- orthorhombic GaAu3Ca2 (Fmmm): r2SCAN energy above the convex hull 26 meV atom⁻¹, crystal binding energy relative to isolated atoms 3.62 eV/atom, density of states at the Fermi energy 0.46 per eV per atom, unrenormalized Sommerfeld coefficient γ0 6.54 mJ/(mol K²), ρ 9.27 g/cm3, formation energy with SOC -0.754 eV/atom
- tetragonal Sn4AgIr3Sr2 (P-4m2): r2SCAN energy above the convex hull 45 meV atom⁻¹, crystal binding energy relative to isolated atoms 4.55 eV/atom, density of states at the Fermi energy 0.59 per eV per atom, unrenormalized Sommerfeld coefficient γ0 13.8 mJ/(mol K²), ρ 9.64 g/cm3, formation energy with SOC -0.449 eV/atom